Computed values

crystal & space group & functional & volume per atom [Å³ per atom] \\
\hline
SrEuI2F2 & P4mm & r²SCAN+rVV10 & 26 \\